La2CuIrAs2O2 (space group P-4m2), -1.5% biaxial strain in the (001) plane / r2SCAN meta-GGA / density of states within about 0.2 eV of the Fermi level: 0.405 states/eV per atom / energy relative to the unstrained cell: 4.161 meV/atom / mean in-plane stress, positive in tension: -2.252 GPa
stannite-type CuGaSe$_4$Zn$_2$, H at an interstitial site / HSE06 hybrid DFT / transition level above valence band (+1/-1): 1.31 eV / transition level below conduction band (+1/-1): 0.49 eV
Sn2Se3S (space group P-1) / r2SCAN+rVV10 shifted to the HSE06 gap / theoretical onset above band gap: 0.66 eV / onset of direct absorption at 10 per μm: 2.84 eV / direct absorption at 589 nm: 2.1 per μm / efficiency of an ideal solar cell 0.5 μm thick by direct absorption: 17.4 %
Cs$_3$H$_8$Re (space group No. 121) / r2SCAN meta-GGA / mean Bader charge (Cs): 0.80 e / mean Bader charge (Re): 1.02 e / mean Bader charge (H): -0.43 e
Li2Cd3O4 (space group C2/m) / HSE06 hybrid DFT / theoretical band gap: 1.6 eV
Pt$_2$Te$_3$ (space group No. 166), T/K = 300 / r2SCAN+rVV10 / frequency below which heat is carried (50%): 56 cm-1 / frequency below which heat is carried (90%): 92 cm-1
Cs3RbN6Cl2 (space group P4) / r2SCAN meta-GGA / lowest optical phonon at the zone centre (negative if imaginary): 38.92 cm⁻¹ / mean electronic relative permittivity: 2.595 / long-wavelength refractive index (mean over directions): 1.611 / birefringence (extraordinary less ordinary index): -0.096
SrZr(BO3)2 (space group R-3) / r2SCAN meta-GGA / nearest neighbours (B–O): 1.37 Å / nearest neighbours (Zr–O): 2.09 Å / nearest neighbours (Sr–O): 2.57 Å
ZrTa2SnSe8 (space group P2/m) / rev-vdW-DF2 / energy of formation: -0.8 eV per atom
Ca$_2$NbO$_6$W (space group No. 14) / r2SCAN meta-GGA / Curie Weiss temperature: -564 K
S$_2$Te$_4$Ti$_3$ (space group No. 156) / rVV10 / volume: 25 Å³ per atom
NaLi2NpCl6 (space group R3) / r2SCAN+U / theoretical band gap: 2.9 eV
Au$_3$CuLa$_2$ (space group No. 25) / r2SCAN meta-GGA (remark: metallic, and in good metals electrons carry most of the heat) / bulk over shear modulus: 5.00 / longitudinal sound speed: 3.09 km/s / transverse sound speed: 1.23 km/s / mean sound speed: 1.39 km/s / Debye temperature: 144 K / minimum lattice thermal conductivity: 0.38 W/(m K)
Au$_6$GaSnSr$_2$ (space group No. 59) / r2SCAN meta-GGA / states at the Fermi level per eV per atom of its element (Sr 4d): 0.35 / states at the Fermi level per eV per atom of its element (Au 5d): 0.078 / states at the Fermi level per eV per atom of its element (Ga 4s): 0.080 / states at the Fermi level per eV per atom of its element (Ga 4p): 0.43 / states at the Fermi level per eV per atom of its element (Sn 5s): 0.061 / states at the Fermi level per eV per atom of its element (Sn 5p): 0.58
Cd6SeSTe4 (space group No. 5) / optPBE-vdW / density of states within about 0.4 eV of the Fermi level: 0.119 states/eV per atom
HfTa3Mn4 (space group P4/mmm) / r2SCAN meta-GGA / mean Bader charge (Hf): 1.16 e / mean Bader charge (Ta): 0.71 e / mean Bader charge (Mn): -0.82 e